Simulation summary

crystal; symmetry; case; theory; result
MoMgCaBaO₆; F4̄3m, cubic; -; r²SCANh; calculated band gap 3.3 eV
RuTl₂Cl₂Br₄; C2/m, monoclinic; -; PBEsol+DMFT; "largest lasting moment of a d shell in the paramagnet 1.714 μB; largest instantaneous moment of a d shell 2.116 μB"
AlScSe₃; Pnma, orthorhombic; at 300 K; r²SCAN+rVV10; "cubic forces at classical thermal displacements percent of harmonic 18; four phonon percent of heat carrying phonons scattering 7; tunnelling percent of conductivity 1"
KGeSb; Pnma, orthorhombic; -; r²SCAN+rVV10; net moment 0.0 μB/atom